Calculated properties

TiGe2 (titanium digermanide) (space group P6_222) by r2SCAN meta-GGA -> shear modulus G 98.4 GPa, Young's modulus 234 GPa, ν 0.19, mass density 6.77 g/cm3, bulk modulus B 124 GPa, elastic anisotropy (universal index) 0.18; vs experimental value: TiGe2 (TiSi2 type, Fddd): density 6.69 g/cm³ (X-ray)